Simulation summary

With r2SCAN+rVV10, we obtain for C26H32N4NiO4P2S4 [P-1, #2] a unit cell volume of 760.7 Å³, a number of atoms in the cell of 73 and a volume per atom of 10.42 Å³.
With PBEsol, we obtain for TaPd [P4/mmm] a unit cell volume (Z = 1) of 31.53 Å³.
With PBEsol, we obtain for LaNi2BiSi [I4mm, #107] a unit cell volume (10 atoms) of 187.3 Å³.
With PET-OMat-S (machine-learned potential), we obtain for Mg2LiNi [P4/mmm, #123] a unit cell volume of 63.41 Å³ and a number of atoms in the cell of 4.
With LDA, we obtain for Cd3Mg2SeTe4 [R3m, #160] a unit cell volume (hexagonal axes, 30 atoms) of 938.5 Å³.
Calculations on C18H14Cl2PdSe2 [P-1, #2] with r2SCAN+rVV10 yield a unit cell volume of 836.9 Å³, a number of atoms in the cell of 74 and a volume per atom of 11.31 Å³.
Calculations on InSb with LDA yield a unit cell volume (8 atoms) of 269.8 Å³.
Calculations on NaLuMnSc2F12 [P1, #1] with r2SCAN yield a unit cell volume (17 atoms) of 191.2 Å³ and a volume per atom of 11.25 Å³.
With MACE-MPA-0 (machine-learned potential), we obtain for TiV3ZnAlC2 [Cm, #8] a unit cell volume of 402.5 Å³ and a number of atoms in the cell of 32.
With r2SCAN+SOC, we obtain for GeSi5C6 [P3m1, #156] a unit cell volume (12 atoms) of 127.1 Å³ and a volume per atom of 10.59 Å³.
With PET-OMat-S (machine-learned potential), we obtain for La2Rh4FeP3 [P-4m2] a unit cell volume (10 atoms) of 171.1 Å³.
With PBEsol, we obtain for WRuNi2 [I4/mmm, #139] a unit cell volume (Z = 2) of 98.99 Å³.
With PET-OMat-S (machine-learned potential), we obtain for SrCu4As2 [R-3m, #166] a unit cell volume (hexagonal axes) of 360.2 Å³ and a number of atoms in the cell of 21.
Calculations on Sr3Pd2Ga [Pnma] with r2SCAN yield a unit cell volume (24 atoms) of 706.8 Å³.
Calculations on wurtzite SiGe with GFN1-xTB (tight binding) yield a unit cell volume of 92.63 Å³ and a number of formula units Z of 2.
With PBEsol, we obtain for Ti4In3 [P6/mmm, #191] a unit cell volume (7 atoms) of 129.8 Å³.